{"formula": "Ga2PAs", "sg": "Pmn21", "xc": "r2SCAN", "volume of the conventional unit cell [Å³]": 171.6, "number of formula units Z": 2, "volume per atom [Å³]": 21.45}
{"formula": "Zn4CuNi2", "sg": "No. 139", "xc": "PBEsol", "volume of the conventional unit cell (Z = 2) [Å³]": 181.9}
{"formula": "Co2MnGe", "sg": "Fm-3m", "xc": "r2SCAN", "volume of the conventional unit cell (Z = 4) [Å³]": 183.8}
{"formula": "NiUBa2O6", "sg": "No. 225", "xc": "HSE06", "volume of the conventional unit cell (40 atoms) [Å³]": 578.1}
{"formula": "Ag3SbS2Te2", "sg": "No. 5", "xc": "PBEsol", "volume of the conventional unit cell (Z = 2) [Å³]": 431.1}
{"formula": "BeZn2Te3", "sg": "P3m1", "xc": "r2SCAN", "volume of the conventional unit cell [Å³]": 159.6, "number of atoms in the cell": 6}
{"formula": "ordered Zn0.5Cd0.5Te", "sg": "No. 123", "xc": "PBEsol", "volume of the conventional unit cell (4 atoms) [Å³]": 99.27}
{"formula": "AlGaOs", "sg": "No. 43", "xc": "r2SCAN", "volume of the conventional unit cell [Å³]": 333.8, "number of formula units Z": 8, "volume per atom [Å³]": 13.91}
{"formula": "Ni3PdPtCo5", "sg": "No. 38", "xc": "PET-OMat-S (machine-learned potential)", "volume of the conventional unit cell [Å³]": 237.5, "number of formula units Z": 2}
{"formula": "pyrite-type Bi2Pt", "xc": "SevenNet-l3i5 (machine-learned potential)", "volume of the conventional unit cell (Z = 4) [Å³]": 318.2}
{"formula": "Zn2PdIr2FeTi2", "sg": "No. 115", "xc": "PET-OMat-S (machine-learned potential)", "volume of the conventional unit cell (8 atoms) [Å³]": 112.3, "volume per atom [Å³]": 14.04}
{"formula": "Ge7Sn", "sg": "P3m1", "xc": "PBEsol", "volume of the conventional unit cell (8 atoms) [Å³]": 194.0}